With r²SCAN, we obtain for SrPdAl [Pbcm] a volume of 23 Å³ per atom.
With GGA-PBEsol, we obtain for the Li-Co-Pt-Ga compound Li3Co2Pt7Ga4 [P4/nmm] a volume of 13 Å³ per atom.
With r²SCAN, we obtain for titanium aluminum carbide (Ti3AlC4) [Pm-3m] a volume of 10 Å³ per atom.
With r²SCAN, we obtain for Hf2Mn3Ge4 [Fmmm] a volume of 15 Å³ per atom.
Calculations on lead cadmium sulfide (Pb4CdS5) [Immm] with GGA-PBEsol yield a volume of 25 Å³ per atom.
Calculations on Ge1 Si1 Ti1 [C2/m] with r²SCAN yield a volume of 15 Å³ per atom.
With r²SCAN, we obtain for Ca3YB24 [Cmmm] a volume of 10 Å³ per atom.
Calculations on zirconium titanium indium nitride (Zr4Ti2In3N3) [C2/c] with r²SCAN yield a volume of 16 Å³ per atom.
Calculations on F1 O4 Sb3 [P21/c] with r²SCAN yield a volume of 17 Å³ per atom.
Calculations on the V-Sn compound V2Sn [I4/mmm] (external pressure of 6 GPa) with r2SCAN-L yield a volume of 15 Å³ per atom.
With r²SCAN, we obtain for ordered Zr3Ga0.5Al0.5 [P-6m2] a volume of 21 Å³ per atom.
With r2SCAN+rVV10, we obtain for the Rb-Au-Bi compound Rb5AuBi2 [R-3m] a volume of 42 Å³ per atom.
With r²SCAN, we obtain for yttrium nickel phosphide (YNiP2) [P4/nmm] a volume of 16 Å³ per atom.
Calculations on BaIr2Cd [R-3m] with HSE yield a volume of 26 Å³ per atom.
Calculations on S12 Sc6 Te1 [R-3] with SevenNet-0 (machine-learned potential) yield a volume of 21 Å³ per atom.
Calculations on the Ru-Pt compound RuPt [Pmmn] with HSE yield a volume of 14 Å³ per atom.
With HSE, we obtain for Ge1 Pd1 S1 [Pca21] (+1.5% equibiaxial strain in (010)) a volume of 17 Å³ per atom.
With HSE, we obtain for ordered Cs0.5K0.5TiO6I [C2] (+0.8% equibiaxial strain in (001)) a volume of 17 Å³ per atom.
With r²SCAN, we obtain for strontium copper oxide (SrCu2O3) [P2/m] a volume of 13 Å³ per atom.
With r2SCAN+rVV10, we obtain for RuV2Te6 [C2/c] a volume of 29 Å³ per atom.
With GGA-PBEsol, we obtain for ordered Ge0.2Si0.8 [I-4m2] (external pressure of 0.5 GPa) a volume of 20 Å³ per atom.
With r2SCAN+rVV10, we obtain for ordered PbGe0.5Sn0.5 [P-4m2] a volume of 35 Å³ per atom.
Calculations on Ba2 Cl1 H3 [P-3m1] with SevenNet-0 (machine-learned potential) yield a volume of 21 Å³ per atom.
With r²SCAN, we obtain for LiSrBeO(BO3) [P31c] a volume of 11 Å³ per atom.